Computed values

Task: estimate the r2SCAN + spin-orbit coupling result for C13H17NO3SSe2 (P-1).
Answer: SOC-corrected r2SCAN band gap 1.84 eV

Task: estimate the r2SCAN + spin-orbit coupling result for LiLa4CuO8 (Cmmm).
Answer: SOC-corrected r2SCAN band gap 1.14 eV

Q: What does r2SCAN + spin-orbit coupling give for KGeH (P21/m, #11)?
A: The SOC-corrected r2SCAN band gap is 0.85 eV.

Q: What does r2SCAN + spin-orbit coupling give for C8HF7N2 (P32)?
A: The SOC-corrected r2SCAN band gap is 3.41 eV.

Q: What does r2SCAN + spin-orbit coupling give for CaCd3F8 (Pm-3m, #221)?
A: The SOC-corrected r2SCAN band gap is 4.36 eV.

When In2S3 (β, I41/amd) is measured, the band gap is 2.0 eV.
Q: What does r2SCAN + spin-orbit coupling give for In2S3 (Cc, #9)?
A: The SOC-corrected r2SCAN band gap is 1.55 eV.

Task: estimate the r2SCAN + spin-orbit coupling result for BaLa2TiN4 (Cmcm, #63).
Answer: SOC-corrected r2SCAN band gap 1.31 eV

Task: estimate the r2SCAN + spin-orbit coupling result for Cd2TeSe (R3m).
Answer: SOC-corrected r2SCAN band gap 0.42 eV

Task: estimate the r2SCAN + spin-orbit coupling result for chalcopyrite LiAlTe2.
Answer: SOC-corrected r2SCAN band gap 2.52 eV

Task: estimate the r2SCAN + spin-orbit coupling result for Au2TlP (I-42d).
Answer: SOC-corrected r2SCAN band gap 0.20 eV

Task: estimate the r2SCAN + spin-orbit coupling result for La2TcO5 (I4/m, #87).
Answer: SOC-corrected r2SCAN band gap 0.96 eV

As measured, Bi2W2O9 (aurivillius-like) has a band gap of 3.0 eV.
Q: What does r2SCAN + spin-orbit coupling give for Bi2W2O9 (Pbcn)?
A: The SOC-corrected r2SCAN band gap is 2.72 eV.

Q: What does r2SCAN + spin-orbit coupling give for TlYTe2 (R-3m, #166)?
A: The SOC-corrected r2SCAN band gap is 0.69 eV.

Task: estimate the r2SCAN + spin-orbit coupling result for CsLaTeS (R3m, #160).
Answer: SOC-corrected r2SCAN band gap 1.72 eV

Task: estimate the r2SCAN + spin-orbit coupling result for NH4(HF)4F (I41/a, #88).
Answer: SOC-corrected r2SCAN band gap 8.34 eV

Q: What does r2SCAN + spin-orbit coupling give for AgC2N5 (P21/c, #14)?
A: The SOC-corrected r2SCAN band gap is 3.06 eV.